Ni$_{4}$Sc$_{3}$Ge$_{2}$Si$_{2}$ in Immm was studied in r²SCAN, where its states at the Fermi level per eV per atom of its element (Sc 3d) equals 0.52, its states at the Fermi level per eV per atom of its element (Ni 3d) equals 0.40, its states at the Fermi level per eV per atom of its element (Ge 4s) equals 0.012, its states at the Fermi level per eV per atom of its element (Ge 4p) equals 0.25 and its states at the Fermi level per eV per atom of its element (Si 3p) equals 0.28.
YAg2Al3 in P6/mmm was studied in r²SCAN, where its plasma frequency equals 4.38 eV, its rms Fermi velocity equals 7.72 ×10⁵ m/s, its resistivity times mean free path equals 20.3 ×10⁻¹⁶ Ω m², its lowest plasma frequency equals 4.14 eV, its highest plasma frequency equals 4.50 eV and its resistivity times mean free path along best axis equals 18.4 ×10⁻¹⁶ Ω m².
Within r²SCAN, CdMgS$_{2}$ in P$\bar{4}$m2 is found to have an isochoric specific heat at 298 K of 0.448 J/(g K).
Within r²SCAN, Y2ZnC in P63/mmc is found to have a plasma frequency of 2.69 eV, a rms Fermi velocity of 5.44 ×10⁵ m/s, a resistivity times mean free path of 37.6 ×10⁻¹⁶ Ω m², a lowest plasma frequency of 0.30 eV, a highest plasma frequency of 3.29 eV and a resistivity times mean free path along best axis of 25.2 ×10⁻¹⁶ Ω m².
Pd$_{4}$La$_{2}$SrGe$_{4}$ in Immm was studied in r²SCAN, where its permittivity at 633 nm (ε1) equals -0.56 and its permittivity at 633 nm (ε2) equals 9.4.
Within r2SCAN+rVV10, SnSrP in P4/nmm is found to have a mean Bader basin volume (Sr) of 19.4 Å³, a mean Bader basin volume (Sn) of 30.1 Å³ and a mean Bader basin volume (P) of 35.2 Å³.
GaNb$_{2}$C in R3m was studied in GGA-PBEsol, where its elastic Debye temperature equals 533.6 K.
Within r2SCAN+rVV10, TcCuCl$_{6}$ in C2/m is found to have a nearest neighbours (Cu–Cl) of 2.30 Å and a nearest neighbours (Tc–Cl) of 2.32 Å.
A neutral silver vacancy defect (site 2 of 3) in AlAg$_{5}$ in Pmmn (Al-rich case, periodic cell with 24 atoms) was studied in AM05 (remark: doubtful: it includes the strain energy of another functional's geometry), where its formation energy equals 1.0 eV.
A (1 1 0) slab of Mo$_{8}$Ta in I4/mmm (film thickness 13.3 Å) was studied in HISS, where its calculated band gap equals 0.0 eV.
Within r2SCAN+rVV10, Bi$_{2}$Ca$_{3}$O in Cmcm is found to have a field gradient Vzz (O) of 1.04 ×10²¹ V/m², a field gradient's asymmetry (O) of 0.96, a quadrupole coupling size (O) of 0.642 MHz and a highest NQR line (O) of 0.171 MHz.
Mn$_{7}$CoB$_{4}$ in Amm2 was studied in PBEsol+DMFT, where its largest lasting moment of a d shell in the paramagnet equals 0.944 μB, its largest instantaneous moment of a d shell equals 2.152 μB and its mass enhancement of the quasiparticles equals 1.658.
Within r²SCAN, Zn4TeSSe2 in P2221 (2 + 2 superlattice) is found to have a hole mass (harmonic mean over directions) of 0.310 m_e.
Within r²SCAN, Ta$_{2}$Ti$_{4}$C$_{3}$Sb$_{3}$ in C2/c is found to have a field gradient Vzz (Ta) of 8.91 ×10²¹ V/m², a field gradient's asymmetry (Ta) of 0.00, a quadrupole coupling size (Ta) of 683 MHz and a highest NQR line (Ta) of 146 MHz.
IrHo$_{6}$O$_{12}$ in R$\bar{3}$ was studied in r²SCAN, where its formation energy equals -3.3 eV/atom.
Within r2SCAN+rVV10, amorphous As10In6Te76Se8 (remark: a learned potential made the glass) is found to have a harmonic heat capacity (100 K) of 0.176 J/(g K), a harmonic heat capacity (150 K) of 0.194 J/(g K), a harmonic heat capacity (200 K) of 0.201 J/(g K), a harmonic heat capacity (250 K) of 0.205 J/(g K), a harmonic heat capacity (300 K) of 0.207 J/(g K) and a harmonic heat capacity (400 K) of 0.209 J/(g K).